First-principles data

r²SCAN+SOC run on TaNbN2 (space group Fmmm) finished: cell volume = 609.0 Å³, number of formula units Z = 12
SevenNet-0 (machine-learned potential) run on ScTi2NiO6 (space group R3) finished: cell volume (hexagonal axes, Z = 3) = 324.1 Å³
DFT-PBEsol run on W3GeSi2 (space group P4/mmm) finished: cell volume = 85.62 Å³, number of formula units Z = 1
hybrid DFT (HSE06) run on Cu3TaSe3S (space group R3m) finished: cell volume (hexagonal axes) = 557.3 Å³, number of formula units Z = 3
DFT-PBEsol run on Y4Sc3 (space group I4/mmm) finished: cell volume = 387.1 Å³, number of atoms in the cell = 14
r²SCAN+rVV10 run on ordered GeSe0.5S0.5 (space group Pmc21) finished: cell volume = 179.0 Å³, number of atoms in the cell = 8, volume per atom = 22.38 Å³
DFT (r2SCAN) run on Mn2Au3Si (space group P21/m) finished: cell volume (24 atoms) = 432.0 Å³
DFT-PBE run on ZnAl2Se2Te2 (space group C2) finished: cell volume (Z = 2) = 401.6 Å³
DFT (r2SCAN) run on MnB2 (space group Pnma) finished: cell volume = 89.40 Å³, number of formula units Z = 4, volume per atom = 7.450 Å³
DFT (r2SCAN) run on rutile VO2 (space group P42/mnm) finished: cell volume (Z = 2) = 58.34 Å³
DFT-PBEsol run on In4AlN4As (space group R3m) finished: cell volume (hexagonal axes) = 492.8 Å³, number of formula units Z = 3
DFT (LDA) run on Li3Cd (space group Fm-3m) finished: cell volume = 261.9 Å³, number of formula units Z = 4
DFT (r2SCAN) run on Ce3Pd5Si (space group Imma) finished: cell volume = 731.5 Å³, number of atoms in the cell = 36
PBE+D3 run on CsBi4Te6 (space group C2/m) finished: cell volume (88 atoms) = 3196 Å³
SevenNet-l3i5 (machine-learned potential) run on NbSb2 (space group C2/m) finished: cell volume (12 atoms) = 277.0 Å³, volume per atom = 23.09 Å³
r²SCANh run on Sr6Nb2O11 (space group P1) finished: cell volume = 582.2 Å³, number of formula units Z = 2